{"compound": "In3P2As", "space_group": "I4/mmm, #139", "method": "AM05", "D(E) averaged from about 0.2 eV below to about 0.2 eV above EF [states/eV per atom]": 0.516}
{"compound": "CaIr2RhAl4", "space_group": "R-3m, #166", "system": "(10-10) facet, slab thickness = 6.1 Å", "method": "r²SCAN+SOC", "D(E) averaged from about 0.2 eV below to about 0.2 eV above EF [states/eV per atom]": 0.381}
{"compound": "Ba4Zn", "space_group": "I4/mmm, #139", "method": "GGA-PBEsol", "D(E) averaged from about 0.2 eV below to about 0.2 eV above EF [states/eV per atom]": 1.554, "modulus of rigidity (Hill average) [GPa]": 7.43, "Young's modulus (Voigt–Reuss–Hill average) [GPa]": 18.38, "elastic modulus C11 [GPa]": 29.62, "elastic modulus C12 [GPa]": 3.19, "elastic modulus C13 [GPa]": 5.87}
{"compound": "PdNi3", "space_group": "R-3m, #166", "system": "(11-20) facet, slab thickness = 6.4 Å", "method": "r²SCAN", "D(E) averaged from about 0.2 eV below to about 0.2 eV above EF [states/eV per atom]": 1.137, "electron spin polarization in an energy window around EF [%]": -75.31, "largest local spin magnetic moment μ_spin [μB]": 0.966}